WC predicts that rock-salt NaBr (ε = +2% along [001], all other strain components zero) has a strain energy of 1.276 meV atom⁻¹ and a uniaxial stress (+ tensile, − compressive) of 0.774 GPa. r2SCAN predicts that ScInN2 (R-3m) ((0001) plane strained biaxially by +1%) has a strain energy of 3.378 meV atom⁻¹ and a mean in-plane stress σ∥ (positive = tensile) of 4.431 GPa. PBE predicts that Al2SeS (Pmn21) (-0.8% strain applied along the [100] axis) has a strain energy of 0.435 meV atom⁻¹ and a uniaxial stress (+ tensile, − compressive) of -0.656 GPa. LDA gives MgZnO2 (R-3m) (ε_biax = +4.5% in the (0001) plane, all other strains zero) a strain energy of 47.18 meV atom⁻¹ and a mean in-plane stress σ∥ (positive = tensile) of 16.92 GPa. rigid-ion Morse (force field) gives rock-salt SrO (Fm-3m) (-1% biaxial strain in the (111) plane) a strain energy of 1.237 meV atom⁻¹ and a mean in-plane stress σ∥ (positive = tensile) of -1.177 GPa. PBEsol gives fluorite-type SrCl2 ((001) plane strained biaxially by +3%) a strain energy of 9.846 meV atom⁻¹ and a mean in-plane stress σ∥ (positive = tensile) of 2.271 GPa. PBEsol predicts that Rb2PtC2 (P-3m1) (+3% biaxial strain in the (0001) plane, other dimensions held) has a strain energy of 7.171 meV atom⁻¹ and a mean in-plane stress σ∥ (positive = tensile) of 1.439 GPa. PBEsol predicts that hexagonal close-packed Ru ((0001) plane strained biaxially by -1%) (remark: doubtful) has a strain energy of 6.638 meV atom⁻¹. PET-OMat-S (machine-learned potential) predicts that ScInAlN3 (P3m1) (+1% strain applied along the [0001] axis) has a strain energy of 1.283 meV atom⁻¹ and a uniaxial stress (+ tensile, − compressive) of 3.755 GPa. PBEsol gives zinc-blende CdTe (F-43m) (ε_biax = +2% in the (001) plane, all other strains zero) a strain energy of 6.680 meV atom⁻¹ and a mean in-plane stress σ∥ (positive = tensile) of 1.607 GPa. GFN1-xTB (tight binding) gives GeSi3 (P-4m2) (ε_biax = -2.4% in the (001) plane, all other strains zero) a strain energy of 16.11 meV atom⁻¹ and a mean in-plane stress σ∥ (positive = tensile) of -5.085 GPa. PBE gives CsCl-type RuSi (Pm-3m) (ε = +1.5% along [110], all other strain components zero) a strain energy of 3.116 meV atom⁻¹ and a uniaxial stress (+ tensile, − compressive) of 5.289 GPa. PBE predicts that c-BP (ε = +2.4% along [111], all other strain components zero) has a strain energy of 8.149 meV atom⁻¹ and a uniaxial stress (+ tensile, − compressive) of 9.178 GPa. PBEsol gives half-Heusler TiCoSb (ε_biax = +2.4% in the (001) plane, all other strains zero) a strain energy of 20.10 meV atom⁻¹ and a mean in-plane stress σ∥ (positive = tensile) of 7.994 GPa. r2SCAN gives TaAs (I41md) (ε_biax = +3% in the (110) plane, all other strains zero) a strain energy of 41.17 meV atom⁻¹ and a mean in-plane stress σ∥ (positive = tensile) of 11.72 GPa. CHGNet 0.3.0 (machine-learned potential) gives H-phase Ti2AlN ((0001) plane strained biaxially by +1%) a strain energy of 1.336 meV atom⁻¹ and a mean in-plane stress σ∥ (positive = tensile) of 1.505 GPa.